Computed values

In6GaBN8 (P-42m); DFT-PBEsol; cell volume: 213.8 Å³; number of formula units Z: 1
monoclinic BSiGeP (Cc, no. 9); DFT-PBEsol; volume of the unit cell: 253.7 Å³; number of formula units Z: 4
cubic In4Co (Pm-3m, no. 221); DFT-PBEsol; unit cell volume: 118.8 Å³; number of atoms in the cell: 5; volume per atom: 23.76 Å³
trigonal HfSiC2 (P3m1, no. 156); SevenNet-l3i5 (machine-learned potential); unit cell volume (Z = 2): 105.3 Å³
PbGd4Se3 (I4/mmm); DFT-r2SCAN; cell volume V: 427.0 Å³; number of formula units Z: 2; volume per atom: 26.69 Å³
monoclinic PtPdBa4Br2 (P2/m, no. 10); r2SCAN+rVV10; unit cell volume (8 atoms): 285.2 Å³
alpha-CsCl (Pm-3m); DFT-PBEsol; unit cell volume: 67.07 Å³; number of formula units Z: 1; volume per atom: 33.53 Å³
La3AcTi4O14 (R-3m); r2SCAN+U; unit cell volume (hexagonal axes): 865.3 Å³; number of atoms in the cell: 66
NbSiCSn (P3m1); rVV10; unit-cell volume (Z = 3): 207.0 Å³; volume per atom: 17.25 Å³
orthorhombic Ti2SnSr3O9 (Cmmm, no. 65); DFT-PBEsol; unit cell volume (Z = 2): 370.9 Å³; volume per atom: 12.36 Å³
tetragonal Ir8Nb3Ti (P-4m2, no. 115); DFT-PBE; conventional cell volume (12 atoms): 194.1 Å³; volume per atom: 16.17 Å³
orthorhombic WTaCaC (Amm2, no. 38); DFT-r2SCAN; volume of the conventional unit cell (64 atoms): 1245 Å³; volume per atom: 19.45 Å³
tetragonal Ca6CTeCl6 (P4/mmm, no. 123); DFT (LDA); unit cell volume (14 atoms): 343.0 Å³
orthorhombic SnInMg2La (Cmcm, no. 63); DFT-r2SCAN; unit cell volume: 526.6 Å³; number of atoms in the cell: 20; volume per atom: 26.33 Å³
tetragonal AlCoAg (I4mm, no. 107); DFT-PBEsol; volume of the conventional unit cell: 80.38 Å³; number of formula units Z: 2
W4Mo3As14Te14 (P3); optB86b-vdW; unit cell volume: 943.9 Å³; number of atoms in the cell: 35; volume per atom: 26.97 Å³